DFT results

Within r2SCAN with HSE06 band edges, a Ge-on-Dy antisite in Dy₃AgGeS₇ in P6₃ (in the growth that favours it most) (remark: further charges may be stable) is found to have a formation energy with Fermi level in mid gap of 0.71 eV.
A Bi vacancy in bismuth zinc zirconium oxide Bi₂ZnZrO₆ in R3 (site 3a at 0 0 0, in the growth that favours it most) was studied in r2SCAN with HSE06 band edges, where its formation energy with Fermi level in mid gap equals 0.45 eV.
Al vacancy in Cu2GaAlTe4 in I-4 (in the growth that favours it most) was studied in r2SCAN+rVV10 with HSE06 band edges, where its formation energy with Fermi level in mid gap equals 0.90 eV.
A Zn-on-Mg antisite in ordered Mg₀.₈Zn₀.₂O in C2/m (site 4i at 0.4 0 0.6, in the growth that favours it most) was studied in r2SCAN with HSE06 band edges, where its formation energy with Fermi level in mid gap equals 0.29 eV.
A Ti atom occupying a Ta lattice site in Sr₃Ta₆Si₄O₂₆ in P6̄2m (in the growth that favours it most) was studied in r2SCAN with HSE06 band edges, where its formation energy with Fermi level in mid gap equals 0.53 eV.
Within r2SCAN with HSE06 band edges, a N atom occupying an O lattice site in MgTi₂O₂(PO₄)₂ in P2₁/c (site 4e at 0.26 0.51 0.18, in the growth that favours it most) is found to have a formation energy with Fermi level in mid gap of 2.31 eV.
Co on Cu's site in I-Cu2WS4 in I-42m (in the growth that favours it most) was studied in r2SCAN+rVV10 with HSE06 band edges (remark: further charges may be stable), where its formation energy with Fermi level in mid gap equals 0.81 eV.
Within r2SCAN with HSE06 band edges, a Sr atom occupying an Ag lattice site in silver zinc gallium selenide AgZn₂GaSe₄ in I4̄2m (in the growth that favours it most) is found to have a formation energy with Fermi level in mid gap of 1.60 eV.
A Mg atom occupying a Zr lattice site in polar orthorhombic zirconium dioxide (in the growth that favours it most) was studied in r2SCAN with HSE06 band edges (remark: further charges may be stable), where its formation energy with Fermi level in mid gap equals 0.09 eV.
Within r2SCAN with HSE06 band edges, a Eu atom occupying a Mg lattice site in Mg₆SeS₅ in C2/m (site 8j at 0.24 0.33 0.75, in the growth that favours it most) is found to have a formation energy with Fermi level in mid gap of 1.02 eV.
Cl on O's site in wolframite InTaO4 in P2/c (site 4g at 0.24 0.12 0.6, in the growth that favours it most) was studied in r2SCAN with HSE06 band edges, where its formation energy with Fermi level in mid gap equals 1.28 eV.
Mg on Cu's site in SrCu2O2 in I41/amd (in the growth that favours it most) was studied in r2SCAN with HSE06 band edges (remark: further charges may be stable), where its formation energy with Fermi level in mid gap equals 2.48 eV.
A Zr atom occupying a La lattice site in t-lanthanum vanadate (in the growth that favours it most) was studied in r2SCAN with HSE06 band edges (remark: further charges may be stable), where its formation energy with Fermi level in mid gap equals -0.08 eV.
Within r2SCAN+rVV10 with HSE06 band edges, C on O's site in BiO(IO3) in Pca21 (site 4a at 0.15 0.7 0.23, in equilibrium with the phases into which the crystal would decompose) (remark: further charges may be stable) is found to have a formation energy with Fermi level in mid gap of 8.23 eV.
Within r2SCAN with HSE06 band edges, interstitial Li in Ba(ClO₃)₂·H₂O in C2/c (in equilibrium with the phases into which the crystal would decompose) (remark: further charges may be stable) is found to have a formation energy with Fermi level in mid gap of 1.44 eV.
Interstitial Ta in zinc-blende Ge₀.₅Si₀.₅ (in the growth that favours it most) was studied in r2SCAN with HSE06 band edges, where its formation energy with Fermi level in mid gap equals 4.83 eV.